Calculated properties

r2SCAN+rVV10 gives amorphous 56SiO₂·44CaO (remark: a learned potential made the glass) a mass density (ρ) of 2.68 g/cm3.
DFT (r2SCAN) predicts that Cu₂MgO₄ (Imma, No. 74) has a V_zz(Mg) of 0.77 ×10²¹ V/m², an EFG asymmetry (Mg) of 0.72, an abs(C_Q) for Mg of 3.69 MHz and a highest nuclear quadrupole resonance frequency of magnesium of 1.02 MHz.
DFT (r2SCAN) predicts that A-type Y2O3 (P-3m1) (at 300 K) has an ω at 50% κ_ph accumulation of 87 cm-1 and an ω at 90% κ_ph accumulation of 323 cm-1.
DFT (r2SCAN) predicts that SmPd₂Si (Pnma, No. 62) has a heat of formation of -0.98 eV atom⁻¹.
Boltzmann equation in r2SCAN+rVV10 predicts that Cs₂W₃Mo₃Te₃Se₃ (P6̄, No. 174) (temperature: 300) has an average κ_lat (r2SCAN+vdW, 300 K) of 1.97 W/m-K, a smallest eigenvalue of the κ_L tensor at 300 K (r2SCAN-BTE) of 0.42 W/m-K, an anisotropy factor κ_lat(max)/κ_lat(min) at T = 300 K from the BTE with the r2SCAN meta-GGA of 12.01, a mean phonon Γ/ω at 300 K (r2SCAN BTE) of 1.28 % and a r2SCAN BTE coherent share of κ_lat at 300 K of 3.80 %.
r2SCAN+rVV10 shifted to the HSE06 gap gives H₂SeO₄ (P2₁2₁2₁, No. 19) a refractive index at 589 nm for light polarized along a of 1.73, a refractive index along the b axis at 589 nm of 1.68 and a refractive index along the c axis at 589 nm of 1.67.
r2SCAN+rVV10 gives LaY₃Bi₄ (Cmmm, No. 65) an Im ε_inter at ħω = 0.5 eV of 2.8, an Im ε_inter at ħω = 0.75 eV of 1.8, an Im ε_inter at ħω = 1 eV of 12, an Im ε_inter at ħω = 1.25 eV of 16, an Im ε_inter at ħω = 1.5 eV of 14 and an Im ε_inter at ħω = 2 eV of 13.
hybrid DFT (HSE06) gives ZnMnP₂O₇ (P1̄, No. 2) a calculated energy band gap of 4.70 eV.
PET-OMat-S (machine-learned potential) predicts that Rh₂ZnIn (P4/mmm, No. 123) (-1% (110) biaxial strain) has a wavenumber of the lowest-lying optical phonon at the Brillouin zone centre (negative if imaginary) of 120.4 cm-1.
DFT (r2SCAN) gives WGe₂ (Pnma, No. 62) an Im ε_inter at ħω = 3 eV of 19 and an Im ε_inter at ħω = 5 eV of 24.
DFT (r2SCAN) gives NaY2SbO6 (R3) an E_g (r2SCAN, no SOC) of 4.09 eV.
DFT (r2SCAN) gives the (001) facet of Ni₅Zn₂Al (I4/mmm, No. 139) (outermost layer half a layer of Zn, subsurface 2 Ni) a WF of 4.22 eV.
DFT (r2SCAN) predicts that the (010) surface of PdZn5 (Amm2) (4.2 Å film) (remark: doubtful) has a near-Fermi-level density of states (DOS, window half-width ≈ 0.2 eV) of 0.378 states/eV per atom.
r2SCAN+SOC gives SrPbSiS₄ (P2₁/m, No. 11) a spin-orbit-induced spin splitting in the valence band of 0.00 meV, a valence-band linear Rashba/Dresselhaus spin-splitting coefficient of 0.00 eV Å, a spin splitting of the conduction band of 0.00 meV and a conduction-band spin-splitting constant α of 0.00 eV Å.
r2SCAN+rVV10 gives a 2D sheet of Mn₂NiO₈ (P3̄, No. 147) (layer number N = 1) a surface EA of 7.02 eV.
DFT (r2SCAN) predicts that CoGaV₃Se₈ (R3m, No. 160) has an E_above_hull of 0.0 meV atom⁻¹, a cohesive energy of 4.01 eV atom⁻¹ and a calculated density of 5.68 g/cm3.